Simulation summary

orthorhombic LaInO3 [Pnma], interstitial H by r²SCAN with HSE06 band edges -> ε(+/-) − E_v 3.82 eV, E_c − ε(+/-) 0.48 eV
orthorhombic mercury cadmium sulfide (HgCdS2) [Pmn2_1], nitrogen-for-sulfur substitution, Wyck. 2a, frac. coords. 0 0.42 0.12 by r²SCAN+rVV10 with HSE06 band edges -> ε(3+/2+) − E_v 0.12 eV, E_c − ε(3+/2+) 1.12 eV
CuZn2AlSe4 [I-42m], Li on Zn's site by r²SCAN with HSE06 band edges -> ε(0/-) − E_v 0.11 eV, E_c − ε(0/-) 2.13 eV
monoclinic WBa2O3F4 [Cc], barium vacancy, Wyck. 4a, frac. coords. 0 0.12 0 by r²SCAN with HSE06 band edges -> ε(-/2-) − E_v 1.85 eV, E_c − ε(-/2-) 3.45 eV
BaAu2O4 [I41/a], Au vacancy by r²SCAN with HSE06 band edges -> ε(2-/3-) − E_v 2.32 eV, E_c − ε(2-/3-) 0.78 eV
ScAlO3 perovskite [Pnma], Cr on Sc's site by HSE06 hybrid DFT -> ε(-/2-) − E_v 6.35 eV, E_c − ε(-/2-) 0.22 eV
rhombohedral yttrium scandium indium sulfide (Y2ScInS6) [R3], zirconium-for-scandium substitution by r²SCAN with HSE06 band edges -> ε(+/0) − E_v 2.51 eV, E_c − ε(+/0) 0.14 eV
monoclinic rubidium thorium molybdenum oxide (Rb4ThMo4O16) [C2/c], thorium antisite on the rubidium site, 8f (0.11, 0.25, 0.21) by HSE06 hybrid DFT -> ε(3+/2+) − E_v 3.63 eV, E_c − ε(3+/2+) 1.52 eV, ε(2+/+) − E_v 3.67 eV, E_c − ε(2+/+) 1.47 eV, ε(+/0) − E_v 4.29 eV, E_c − ε(+/0) 0.85 eV